Simulation summary

| Crystal | Symmetry | Theory | R at λ = 450 nm [%] | R at λ = 550 nm [%] | R at λ = 633 nm [%] | R at λ = 650 nm [%] |
|---|---|---|---|---|---|---|
| Hf2Cu5Zn5 | Pmmm | DFT (r2SCAN) | 45 | 58 | 64 | 65 |
| ThSe | Fm-3m | r²SCAN+rVV10 | 21 | 64 | 76 | 77 |
| Ag-Au-Zn compound AgAu<sub>3</sub>Zn<sub>2</sub> | Cmmm | DFT (r2SCAN) | 62 | 77 | 85 | 86 |
| V-Co-Rh-Ga compound VCoRhGa | F-43m | DFT (r2SCAN) | 59 | 61 | 53 | 52 |
| Nb-Cr-Ru compound Nb<sub>4</sub>CrRu<sub>3</sub> | P4/mmm | DFT (r2SCAN) | 58 | 58 | 61 | 61 |
| Hf-Ni-Ir compound Hf<sub>4</sub>Ni<sub>3</sub>Ir | Pmm2 | DFT (r2SCAN) | 50 | 53 | 57 | 58 |
| dihafnium silicide | P-62m | DFT (r2SCAN) | 44 | 59 | 60 | 60 |
| Cu-Al compound Cu<sub>2</sub>Al<sub>3</sub> | R-3m | DFT (r2SCAN) | 72 | 74 | 78 | 78 |
| Au-In-Bi compound Au<sub>4</sub>In<sub>2</sub>Bi<sub>3</sub> | C2/m | r²SCAN+rVV10 | 69 | 71 | 71 | 72 |
| Mg-In-Bi compound MgIn<sub>12</sub>Bi<sub>3</sub> | P4/mmm | DFT (r2SCAN) | 82 | 82 | 82 | 83 |
| MgPd2Pt | Fm-3m | DFT (r2SCAN) | 55 | 61 | 54 | 54 |
| Sr-Ag-Ga compound Sr<sub>2</sub>AgGa<sub>3</sub> | Fmmm | DFT (r2SCAN) | 30 | 59 | 70 | 70 |